{"compound": "SrN₄", "space_group": "Pnma", "method": "r2SCAN meta-GGA", "unit cell volume (20 atoms) [Å³]": 287.4}